DFT results

We ran DFT-r2SCAN on tetragonal PdIrZr6 in I4/mmm, tetragonal and found that its theoretical density is 8.561 g/cm^3, its mean NN distance is 2.930 Å, its cell length a is 4.702 Å, its c is 14.84 Å and its ⟨d⟩ from the Zr site to its 14 NNs is 3.220 Å.
When W0.76Zn0.24 metallic glass is calculated with DFT-r2SCAN (remark: a learned potential made the glass; some cells are partly ordered), the mass per unit volume is 16.3 g/cm^3.
When a-Se0.64Sb0.23Ge0.13 is calculated with a learned potential, the mass per unit volume is 4.698 g/cm^3 and the number density (ρ_N) is 32.155 atoms/nm³.
Experimentally, TaSe2 (R3m) has a density of 8.6 g/cm³ (3R). We ran r2SCAN+D4 on 3R-tantalum(IV) selenide and found that its theoretical density is 8.27 g/cm^3 and its energy above the convex hull of competing phases is -77 meV per atom.
When calcium-ferrite-type CaGa2O4 is calculated with DFT-r2SCAN, the theoretical density is 5.63 g/cm^3, the energy above the convex hull of competing phases is 8 meV per atom and the atomisation energy per atom is 5.18 eV per atom.
When orthorhombic MgCaP8 in C222_1, orthorhombic is calculated with r2SCAN+rVV10, the theoretical density is 2.45 g/cm^3, the energy above the convex hull of competing phases is 39 meV per atom and the atomisation energy per atom is 3.72 eV per atom.
We ran r2SCAN+rVV10 on amorphous aluminum oxynitride (AlO0.75N0.5) (remark: a learned potential made the glass) and found that its mass per unit volume is 3.10 g/cm^3.
When orthorhombic Sc2YCaSi2S2 in Pmmn, orthorhombic is calculated with DFT-r2SCAN, the theoretical density is 3.53 g/cm^3, the energy above the convex hull of competing phases is 9 meV per atom, the atomisation energy per atom is 5.31 eV per atom and the density of states at the Fermi level is 0.35 per eV per atom.
We ran DFT-PBEsol on tetragonal Au3Ir2 in P4/nmm, tetragonal and found that its theoretical density is 20.55 g/cm^3 and its density of states at the Fermi level is 0.54 per eV per atom.
We ran a learned potential on a-Si0.83Al0.12Ti0.05Ox and found that its mass per unit volume is 2.241 g/cm^3, its number density (ρ_N) is 66.135 atoms/nm³ and its ⟨CN_cation⟩ is 4.021.
When a-Al0.76Ta0.24Ox is calculated with r2SCAN+rVV10 (remark: a learned potential made the glass), the mass per unit volume is 4.85 g/cm^3.
When orthorhombic SnCa2GeTe4 in Cmmm, orthorhombic is calculated with r2SCAN+rVV10, the theoretical density is 5.31 g/cm^3, the energy above the convex hull of competing phases is 39 meV per atom and the atomisation energy per atom is 3.76 eV per atom.
In experiments on Sr2GaSbO6 (I4/m), the density is 6.22 g/cm³ (tetragonal). We ran DFT-r2SCAN on Sr2GaSbO6 in I4/m and found that its theoretical density is 6.28 g/cm^3, its energy above the convex hull of competing phases is -12 meV per atom and its atomisation energy per atom is 5.04 eV per atom.
We ran DFT-r2SCAN on tetragonal V2Pb3O7 in I4/mmm, tetragonal and found that its theoretical density is 8.983 g/cm^3, its mean NN distance is 2.114 Å, its cell length a is 3.876 Å, its c is 20.56 Å and its avg. 1NN shell distance (Pb site) is 2.718 Å.
We ran DFT-r2SCAN on tetragonal Ga7AuCa2 in P4mm, tetragonal and found that its theoretical density is 6.44 g/cm^3.
We ran DFT-r2SCAN on monoclinic GaCu2Ba3 in P2_1/m, monoclinic and found that its theoretical density is 4.75 g/cm^3, its energy above the convex hull of competing phases is 52 meV per atom, its atomisation energy per atom is 2.93 eV per atom and its density of states at the Fermi level is 0.80 per eV per atom.
We ran r2SCAN+rVV10 on orthorhombic Mo2TeSe3 in Pbcm, orthorhombic and found that its theoretical density is 7.00 g/cm^3, its energy above the convex hull of competing phases is 9 meV per atom and its atomisation energy per atom is 4.40 eV per atom.
When Ba3Ta4O12 in Im-3m is calculated with DFT-r2SCAN, the theoretical density is 8.33 g/cm^3, the energy above the convex hull of competing phases is 26 meV per atom, the atomisation energy per atom is 7.00 eV per atom and the density of states at the Fermi level is 0.18 per eV per atom.
We ran DFT-PBEsol on hexagonal W3VC4 in P6_3mc, hexagonal and found that its theoretical density is 13.59 g/cm^3, its energy above the convex hull of competing phases is 77 meV per atom and its density of states at the Fermi level is 0.34 per eV per atom.
When monoclinic AuKRbAs in P2_1/m, monoclinic is calculated with DFT-HSE06, the theoretical density is 5.168 g/cm^3, the mean NN distance is 2.986 Å, the cell length a is 6.301 Å, the cell length b is 6.428 Å, the c is 6.567 Å and the ∠(a, c) of the conventional cell is 106.7 deg.
When tetragonal AlNiCu2 in P4mm, tetragonal is calculated with DFT-r2SCAN, the theoretical density is 7.59 g/cm^3, the energy above the convex hull of competing phases is 57 meV per atom, the atomisation energy per atom is 4.29 eV per atom and the density of states at the Fermi level is 0.35 per eV per atom.
When a-Al0.4Ta0.35Hf0.25Ox is calculated with r2SCAN+rVV10 (remark: a learned potential made the glass), the density (d) is 6.822 g/cm^3, the elastic modulus is 125.979 GPa, the ⟨CN_cation⟩ is 5.455, the mean bond length is 1.960 Å and the formation energy E_f is -3.257 eV per atom.
We ran DFT-r2SCAN on Bi2Ge3O9 in P63/m and found that its theoretical density is 6.16 g/cm^3, its energy above the convex hull of competing phases is 21 meV per atom and its atomisation energy per atom is 4.63 eV per atom.
We ran DFT-r2SCAN on tetragonal Ga15InMg4 in P4/mmm, tetragonal and found that its theoretical density is 5.71 g/cm^3.
When amorphous zinc indium tin oxide (In/(Zn+In+Sn) = 0.38, Sn/(Zn+In+Sn) = 0.21) is calculated with r2SCAN+rVV10 (remark: a learned potential made the glass), the mass per unit volume is 6.50 g/cm^3.
We ran DFT-r2SCAN on BaSrRuNbO6 in F-43m (1 + 1 superlattice) and found that its theoretical density is 6.584 g/cm^3, its mean NN distance is 2.163 Å, its cell length a is 8.039 Å, its mean nearest-neighbour (NN) distance of strontium for a coordination number of 12 is 2.842 Å and its mean nearest-neighbour (NN) distance of barium for a coordination number of 12 is 2.842 Å.
We ran r2SCAN+rVV10 on triclinic KSbF5 in P1, triclinic and found that its theoretical density is 3.78 g/cm^3, its energy above the convex hull of competing phases is 42 meV per atom and its atomisation energy per atom is 3.92 eV per atom.
We ran r2SCAN+rVV10 on monoclinic HfInPSe6 in P2_1/m, monoclinic and found that its theoretical density is 5.49 g/cm^3, its energy above the convex hull of competing phases is 43 meV per atom and its atomisation energy per atom is 3.95 eV per atom.
We ran DFT-r2SCAN on monoclinic Li3Na3As2 in P2_1/m, monoclinic and found that its theoretical density is 2.46 g/cm^3, its energy above the convex hull of competing phases is 17 meV per atom and its atomisation energy per atom is 2.39 eV per atom.
We ran r2SCAN+rVV10 on a-Ta0.65Al0.27Ti0.08Ox (remark: a learned potential made the glass) and found that its mass per unit volume is 6.56 g/cm^3.
When cubic Zr6Hf2ON in Fm-3m, cubic (uniaxial [110] strain of +0.5%) is calculated with DFT-r2SCAN, the theoretical density is 8.260 g/cm^3, the mean NN distance is 2.451 Å, the distance from nitrogen to the closest atom in its first coordination shell is 2.253 Å, the maximum first-shell N–neighbour separation r_max is 2.262 Å and the ⟨ε_⊥⟩ is -0.128 %.
We ran DFT-HSE06 on monoclinic BiZrSrSbO8 in Cm, monoclinic and found that its theoretical density is 6.425 g/cm^3, its mean NN distance is 2.041 Å, its cell length a is 6.863 Å, its cell length b is 7.248 Å, its c is 6.625 Å and its ⟨d⟩ from the Bi site to its 4 NNs is 2.085 Å.